Calculations on fluorite-type PtAl2 [Fm-3m] with rev-vdW-DF2 yield a density of states within about 0.2 eV of the Fermi energy of 0.395 states/eV per atom, an average Fermi velocity of 9.884 10⁵ m/s, a Drude ħω_p (rms average over x, y and z) of 7.925 eV and an orientationally averaged ρλ figure of merit of 8.286 10⁻¹⁶ Ω m².

With WC, we obtain for half-Heusler MgPtSb [F-43m, #216] a density of states within about 0.2 eV of the Fermi energy of 0.415 states/eV per atom and an average Fermi velocity of 8.009 10⁵ m/s.

With PBEsol+SOC, we obtain for NbRuRhAl [P4mm] a density of states within about 0.2 eV of the Fermi energy of 0.643 states/eV per atom and an average Fermi velocity of 3.979 10⁵ m/s.

Calculations on Ta₂MoN₃ [P-6m2, #187] with GGA-PBEsol yield a density of states within about 0.2 eV of the Fermi energy of 0.392 states/eV per atom, an arithmetic mean of the Voigt and Reuss shear moduli of 205.2 GPa, a Young's modulus (Voigt–Reuss–Hill average) of 518.2 GPa, a c11 of 641.8 GPa, a c12 of 189.4 GPa and a c13 of 218.4 GPa.